| crystal | space group | theory | result |
|---|---|---|---|
| CdGeI4 | C2/m, #12 | r2SCAN+rVV10 | electron affinity (EA) of a single layer 3.77 eV; vertical distance between the top and bottom atoms of a layer 3.50 Å; strain ε of the layer when freed from the bulk 0.0 %; stacking period per layer in the parent crystal 6.91 Å; closest interlayer contact distance 4.20 Å |
| CdIn2I2Cl2 | C2/m, #12 | r2SCAN+rVV10 | electron affinity (EA) of a single layer 3.10 eV; vertical distance between the top and bottom atoms of a layer 4.11 Å; stacking period per layer in the parent crystal 7.05 Å; closest interlayer contact distance 3.53 Å |